First-principles data

crystal  symmetry  case  functional  remark  result
W8Hg  #139  +2.4% strain applied along the [001] axis  HISS  -  density of states within about 0.2 eV of the Fermi level 0.523 states/eV per atom; energy relative to the unstrained cell 10.68 meV/atom; uniaxial stress, positive in tension 8.889 GPa
Ag(110)/CuGaTe2(110) junction  -  -  r²SCAN+rVV10  this method failed a lab check: work of separation  work of separation 1.05 J/m²
CdZnHg2STe3  #38  -  PBEsol  -  bulk modulus 48 GPa
ZnInSbTe  #9  -  r²SCAN+rVV10  -  volume 31.4 Å³ per atom
ScNbMoGa  #99  +1% (110) biaxial strain, out-of-plane dimension fixed  r²SCAN  -  density of states within about 0.2 eV of the Fermi level 0.645 states/eV per atom; mean Fermi velocity 3.390 10⁵ m/s; energy relative to the unstrained cell 2.990 meV/atom; mean in-plane stress, positive in tension 2.665 GPa
In0.5625Al0.4375As/InAs0.9375P0.0625 on InAs(001)  -  -  HSE06 with spin–orbit coupling  -  electron barrier from the first layer into the second -0.518 eV; hole barrier from the first layer into the second -0.077 eV; calculated first layer's gap 0.936 eV; calculated second layer's gap 0.340 eV
Ti3O3N2  #8  -  r²SCAN  -  bulk over shear modulus 2.20; longitudinal sound speed 8.93 km/s; transverse sound speed 4.75 km/s; mean sound speed 5.30 km/s; Debye temperature 700 K; minimum lattice thermal conductivity 2.0 W/(m K)
C12H8Ca2O6  #14  -  r²SCAN+rVV10  -  volume 9.9 Å³ per atom
YCuSn  #194  -  r²SCAN  -  states at the Fermi level 0.28 per eV per atom
Fe6Si  R-3m  at 5 GPa  PBEsol  -  net moment 1.64 μB per atom
Zr3Ta3FeGa2  #189  -  r²SCAN  -  absorption of a small sphere in water (400 to 700 nm) 14 μm²/μm³; absorption of a small sphere in water (700 to 1350 nm) 4.8 μm²/μm³
barium orthothiophosphate  #166  -  PBEsol  -  lowest optical phonon at the zone centre (negative if imaginary) -40.46 cm⁻¹; mean electronic relative permittivity 5.994; long-wavelength refractive index (mean over directions) 2.448; birefringence (extraordinary less ordinary index) -0.125
Hf3Ti2Zn3  #71  -  r²SCAN  -  states at the Fermi level per eV per atom of its element (Hf 5d) 0.65; states at the Fermi level per eV per atom of its element (Ti 3d) 0.62; states at the Fermi level per eV per atom of its element (Zn 3d) 0.012
TaNb5Mo6  #71  -  r²SCAN  -  elastic constant (C11) 326 GPa; elastic constant (C12) 148 GPa; elastic constant (C13) 212 GPa; elastic constant (C22) 395 GPa; elastic constant (C23) 147 GPa; elastic constant (C33) 326 GPa
TiTaNi  #69  -  r²SCAN  -  reflectance (450 nm) 55 %; reflectance (550 nm) 61 %; reflectance (633 nm) 64 %; reflectance (650 nm) 64 %
BaLaAuSe2S  #63  -  r²SCAN+rVV10  -  mean phonon frequency (Ba) 81 cm-1; mean phonon frequency (La) 112 cm-1; mean phonon frequency (Au) 49 cm-1; mean phonon frequency (Se) 128 cm-1; mean phonon frequency (S) 218 cm-1